DFT results

Q: What does r²SCAN+rVV10 give for LiAl5Sb4Te2 in C2?
A: The shear modulus is 25 GPa and the Young's modulus of elasticity is 63 GPa.